DFT results

PbZnY [Imma] by PBE => unit cell volume (Z = 4) 294.6 Å³
Al3PAs2 [Imm2] by SevenNet-0 (machine-learned potential) => unit cell volume (Z = 2) 270.8 Å³
CuSeS3 [P3m1] by r2SCAN+rVV10 => unit cell volume (Z = 1) 98.90 Å³, volume per atom 19.78 Å³
W2Zr5Y4C8 [C2/m] by r²SCAN => conventional cell volume 582.5 Å³, number of atoms in the cell 38
Li8GeO6 [P6_3cm] by PET-OMat-S (machine-learned potential) => unit cell volume (Z = 2) 286.6 Å³, volume per atom 9.552 Å³
BaSbP [P2_1/m] by r2SCAN+rVV10 => unit cell volume (6 atoms) 183.0 Å³
TiSnBa2O6 [Fm-3m] by PET-OMAD-S (machine-learned potential) => conventional cell volume 531.5 Å³, number of formula units Z 4, volume per atom 13.29 Å³
Ga4As3F3 [Cm] by SevenNet-0 (machine-learned potential) => volume of the unit cell (Z = 2) 399.9 Å³, volume per atom 19.99 Å³
gamma-titanium monoaluminide [P4/mmm] by revPBE => unit cell volume (Z = 1) 33.06 Å³
Al2SeS [R3m] by PET-OMat-S+D3(BJ) (machine-learned potential) => unit-cell volume (hexagonal axes) 549.2 Å³, number of formula units Z 6
Al3Th [P6_3/mmc] by r²SCAN => unit cell volume (Z = 2) 169.9 Å³
TlTa3 [P4/mmm] by LDA => cell volume 73.07 Å³, number of atoms in the cell 4, volume per atom 18.27 Å³
Zn2NaRbP2 [P4mm] by r2SCAN+D4 => volume of the unit cell 134.9 Å³, number of formula units Z 1
CuAg4Li [Amm2] by r²SCAN => unit-cell volume (Z = 2) 192.3 Å³
KNaMnBr4 [P21/m] by r2SCAN+U+rVV10 => volume of the unit cell (14 atoms) 433.0 Å³, volume per atom 30.93 Å³
Al4Hg3ZnSr2 [Amm2] by PBEsol => volume of the unit cell 443.4 Å³, number of atoms in the cell 20